{"compound": "YF3", "system": "F migration by the vacancy mechanism, orthorhombic, charge +1", "method": "RPA+ on HSE06's orbitals", "remark": "not checked against measurements", "E_mig for one 2.56 Å hop (second-shortest jump length) [eV]": 0.19}
{"compound": "wurtz-stannite Ag2CdGeS4", "system": "substitutional Sb impurity at the Ge site (Sb_Ge)", "method": "r2SCAN with HSE06 band edges", "number of unpaired spins in charge state +1": 0.00, "number of unpaired spins in charge state 0": 1, "number of unpaired spins in charge state -1": 0.00}
{"compound": "AgScHfS4", "space_group": "Imma", "system": "electrons", "method": "r2SCAN + SOC", "remark": "The undoped crystal's own electrons and holes change the coefficient by 10 μV/K or more up to 10¹⁸ per cm³ at 900 K, and the second set's often at heavier doping and lower temperature too. Those values hang on the gap, and on giving electrons and holes the same relaxation time. r2SCAN usually makes a gap too narrow. HSE06 gives these bands a gap of 1.55 eV", "(S²σ/τ)_max at T = 300 K subject to abs(S) ≥ 100 μV/K [×10¹⁰ W/(m K² s)]": 4.6, "(S²σ/τ)_max at T = 600 K subject to abs(S) ≥ 100 μV/K [×10¹⁰ W/(m K² s)]": 26}
{"compound": "Ag6F12Sc", "space_group": "R-3", "method": "DFT-r2SCAN", "plasma frequency [eV]": 0.41, "root-mean-square Fermi velocity [×10⁵ m/s]": 0.57, "resistivity–mean free path product (ρλ) [×10⁻¹⁶ Ω m²]": 179, "lowest plasma frequency ω_p [eV]": 0.39, "ω_p,max [eV]": 0.42, "best-axis ρλ [×10⁻¹⁶ Ω m²]": 172}
{"compound": "Bi2In2Te5", "space_group": "Cm", "method": "HSEsol", "formation energy per atom [eV per atom]": -0.26}
{"compound": "CuScSrTe3 (011) surface", "space_group": "Cmcm", "method": "r2SCAN+rVV10", "γ_surf [J/m^2]": 0.50}
{"compound": "Na2O7Te2", "space_group": "Imma", "method": "r2SCAN shifted to the HSE06 gap", "calculated absorption onset energy minus bandgap [eV]": 0.55, "direct absorption onset at α = 10 μm⁻¹ [eV]": 4.43, "direct contribution to the absorption coefficient at 589 nm [per μm]": 0.00, "photovoltaic efficiency limit of a 0.5 μm film from direct optical transitions [%]": 2.2}
{"compound": "C4H12CoN2O6S2", "space_group": "P2_1/c", "method": "r2SCAN+rVV10", "distance to the convex hull [meV per atom]": 177, "cohesive energy of the solid [eV per atom]": 4.21, "ρ [g/cm^3]": 2.17}